DFT results

compound & symmetry & method & result \\
\hline
W2YKO8 & C2/c & DFT (r2SCAN) & E_coh with spin-orbit coupling 6.34 eV/atom \\
Sn16Zn15NiSb16As16 & P1 & r²SCAN+rVV10 & magnetic moment per atom 0.00 μB per atom \\